Computed values

crystal  symmetry  method  remark  result
CaV4CoInSi  I4/mmm  r²SCAN  -  unit-cell volume 544.3 Å³; number of atoms in the cell 32; volume per atom 17.01 Å³
alpha-copper indium diselenide  -  BLYP  -  unit-cell volume 434.6 Å³; number of atoms in the cell 16
Mn₂AlB  No. 187  r²SCAN  -  unit-cell volume (Z = 1) 47.16 Å³
CdBeSe₂  No. 33  r²SCAN  -  unit-cell volume (Z = 4) 355.7 Å³; volume per atom 22.23 Å³
Mn₄GaAlP₄  No. 12  GGA-PBE  -  unit-cell volume 263.2 Å³; number of formula units Z 2
InGa₂N₃  No. 36  r²SCAN  -  unit-cell volume (24 atoms) 302.6 Å³
BeO  Pbam  r2SCAN+rVV10  -  unit-cell volume 110.9 Å³; number of formula units Z 8
TaSnSe₂  No. 187  r2SCAN+SOC  -  unit-cell volume (4 atoms) 94.47 Å³
SrBaNb₂O₆  No. 123  LDA  -  unit-cell volume 130.0 Å³; number of formula units Z 1
cubic CsCdCl3  Pm-3m  GGA-PBEsol  -  unit-cell volume 141.3 Å³; number of formula units Z 1; volume per atom 28.26 Å³
Gd₃PtAl₅  No. 189  r²SCAN  -  unit-cell volume (Z = 1) 188.8 Å³; volume per atom 20.98 Å³
SiO2  Ibam  r²SCAN  -  unit-cell volume (Z = 12) 465.8 Å³; volume per atom 12.94 Å³
1T-NbTe2  P-3m1  PBE+D3(BJ)  -  unit-cell volume 75.32 Å³; number of formula units Z 1
ZrTi₃Si₄  No. 25  LDA  -  unit-cell volume 119.4 Å³; number of formula units Z 1; volume per atom 14.92 Å³
Ga₂PBr  No. 160  LDA  -  unit-cell volume (hexagonal axes, Z = 3) 298.2 Å³
Lu₃Ta₂O₉(OH)  No. 7  r2SCANh  -  unit-cell volume (Z = 4) 739.8 Å³
Nb5Se8  P63/mmc  r²SCAN  -  unit-cell volume 557.7 Å³; number of formula units Z 2; volume per atom 21.45 Å³
PX-phase lead titanate  -  GGA-PBEsol  -  unit-cell volume 577.4 Å³; number of formula units Z 8; volume per atom 14.44 Å³
B₆NP₅  No. 25  GFN1-xTB (tight binding)  -  unit-cell volume 130.5 Å³; number of atoms in the cell 12; volume per atom 10.88 Å³
Tl₂SbAsO₆  No. 146  r2SCAN+rVV10  -  unit-cell volume (hexagonal axes) 490.2 Å³; number of atoms in the cell 30; volume per atom 16.34 Å³
Mg₂ZnCl₆  No. 12  PET-OMat-S+D3(BJ) (machine-learned potential)  -  unit-cell volume (18 atoms) 392.3 Å³
LaRhGe  No. 109  SevenNet-l3i5 (machine-learned potential)  -  unit-cell volume (Z = 4) 276.1 Å³
TaVWC₂  No. 160  r²SCAN  -  unit-cell volume (hexagonal axes, 15 atoms) 171.5 Å³
USn  No. 166  HSE  doubtful: it relaxed to a cell whose proportions differ from the given one's by over 8%  unit-cell volume (hexagonal axes, 6 atoms) 155.0 Å³